Simulation summary

crystal & symmetry & theory & remark & result \\
\hline
RuCo & P3m1 & GGA-PBEsol & - & volume of the unit cell (Z = 8) 190.5 Å³ \\
TiVSn$_2$O$_8$ & Immm & GGA-PBEsol & - & volume of the unit cell 266.3 Å³; number of formula units Z 2 \\
Sc$_5$GaN$_6$ & C2/m & r²SCAN & - & volume of the unit cell (24 atoms) 265.9 Å³ \\
Mg$_2$CdZnS$_4$ & Pm & MACE-MPA-0 (machine-learned potential) & - & volume of the unit cell (8 atoms) 185.2 Å³ \\
CaHfO$_2$F$_2$ & R3m & GGA-PBE & - & volume of the unit cell (hexagonal axes, 18 atoms) 224.3 Å³ \\
Rh$_5$IrZn$_4$ & P4/mmm & r²SCAN & - & volume of the unit cell (10 atoms) 134.2 Å³ \\
NiGe2P3 & Cm & DFT-LDA & - & volume of the unit cell (24 atoms) 431.6 Å³ \\
Ir$_2$ZnGa & Fm-3m & PET-OMat-S (machine-learned potential) & - & volume of the unit cell (Z = 4) 225.0 Å³ \\
ScRhS & F-43m & MS2 & - & volume of the unit cell (12 atoms) 207.1 Å³ \\
CuSn & P6/mmm & GGA-PBEsol & - & volume of the unit cell (Z = 3) 112.6 Å³ \\
PbSnSSe & R3m & PET-OMAD-S (machine-learned potential) & - & volume of the unit cell (hexagonal axes, 12 atoms) 396.9 Å³; volume per atom 33.07 Å³ \\
Bi$_2$Ge$_2$S$_5$ & P-3m1 & r2SCAN+rVV10 & - & volume of the unit cell 208.9 Å³; number of atoms in the cell 9 \\
TiTaVC2 & C2 & rMS-RPBEl & - & volume of the unit cell 120.9 Å³; number of atoms in the cell 10; volume per atom 12.09 Å³ \\
Cs$_2$CeInBr$_6$ & Pmmn & r2SCAN+U & - & volume of the unit cell (Z = 2) 896.4 Å³ \\
PdV$_2$O$_6$ & C2/c & r²SCAN & - & volume of the unit cell (36 atoms) 501.1 Å³ \\
Pd2FePt3Co2Ni2 & I4mm & PET-OMat-S (machine-learned potential) & - & volume of the unit cell (40 atoms) 535.1 Å³ \\
ScZr8 & P6/mmm & PET-MAD-S 1.6 (machine-learned potential) & - & volume of the unit cell 209.5 Å³; number of formula units Z 1 \\
TaMoPt$_2$ & Pmmm & MACE-MPA-0 (machine-learned potential) & - & volume of the unit cell (4 atoms) 63.50 Å³; volume per atom 15.88 Å³ \\
Mn5Al6 & Immm & HSE & doubtful & volume of the unit cell 346.1 Å³; number of atoms in the cell 22 \\
HfSiO$_4$ & P2$_1$/c & SevenNet-l3i5 (machine-learned potential) & - & volume of the unit cell (Z = 2) 121.8 Å³ \\
Sr$_3$Nb$_4$O$_{12}$F$_2$ & C2/c & r²SCAN & - & volume of the unit cell (Z = 4) 1161 Å³; volume per atom 13.82 Å³ \\
Na2Au3Si & R-3m & r²SCAN & - & volume of the unit cell (hexagonal axes) 338.2 Å³; number of atoms in the cell 18 \\
Au$_3$Pd$_4$ & I4/mmm & r²SCAN & - & volume of the unit cell (14 atoms) 226.2 Å³; volume per atom 16.16 Å³ \\
Lu$_2$MnFeO$_6$ & P2$_1$/c & r2SCAN+U & - & volume of the unit cell 219.0 Å³; number of formula units Z 2 \\